Calculated properties

* magnesium telluride in R3m, #160: r²SCAN and r²SCAN+rVV10 ε∞ 4.96, ionic dielectric constant ε_ion 2.26, refractive index 2.23, birefringence magnitude 0.015, reflectance R (hν < Eg) 0.145, electronic polarisability 9.08 Å³ per formula unit
* HfZrCN in R3m: DFT (r2SCAN) D_calc 9.97 g cm⁻³, energy relative to competing phases 8 meV/atom, crystal binding energy relative to isolated atoms 7.66 eV atom⁻¹, DOS at EF 0.23 per eV per atom
* BiLa3Te3 in R-3, #148, n-type conduction: HSE06 + spin-orbit coupling Seebeck coefficient at 900 K and a carrier concentration of 1e+18 cm⁻³ -114 μV K⁻¹, Seebeck coefficient at 900 K and a carrier concentration of 1e+19 cm⁻³ -281 μV K⁻¹, Seebeck coefficient at 900 K and a carrier concentration of 1e+20 cm⁻³ -228 μV K⁻¹, Seebeck coefficient at 900 K and a carrier concentration of 1e+21 cm⁻³ -85 μV K⁻¹
* InFeO4 in I4_1md, #109: hybrid DFT (HSE06) (remark: doubtful: this method may have relaxed the cell to another structure than the given one) enthalpy of formation -1.04 eV atom⁻¹
* C54 titanium digermanide in Fddd, #70, +1% biaxial strain in the (001) plane, other dimensions held: PET-MAD-S 1.6 (machine-learned potential) lowest optical-branch frequency at the BZ center (negative for an imaginary mode) 73.17 cm⁻¹
* Mg3MnH7 in P63/mmc: DFT (r2SCAN) Pugh's ductility index (B/G) 1.27, longitudinal sound velocity 7.77 km/s, transverse elastic wave velocity vt 4.81 km/s, average speed of sound 5.31 km/s, Debye temp. 769 K, κph,min 2.3 W/(m·K)
* Ga10Os3Er2 in P4/mbm, #127: DFT (r2SCAN) distance between the nearest osmium and gallium atoms 2.61 angstrom, shortest Ga–Ga bond length 2.62 angstrom, distance between the nearest erbium and gallium atoms 2.91 angstrom
* WMoSeS3 in P3m1: r²SCAN+rVV10 distance between the nearest molybdenum and sulfur atoms 2.41 angstrom, distance between the nearest tungsten and sulfur atoms 2.41 angstrom, distance between the nearest tungsten and selenium atoms 2.51 angstrom
* Al2NiS4 in Imma, #74: DFT (r2SCAN) net magnetization 0.00 μB per atom
* antiperovskite BiCa3N: DFT (r2SCAN) average QTAIM charge of Ca 1.38 e, average QTAIM charge of Bi -2.08 e, average QTAIM charge of N -2.08 e
* Nb2Si in P-62m: DFT (r2SCAN) average QTAIM charge of Nb 0.67 e, average QTAIM charge of Si -1.35 e
* (101)-oriented Ir4Sc5Mg surface in P4/mmm, #123, 12.3 Å film: DFT (PBEsol) surface energy σ 2.17 J/m²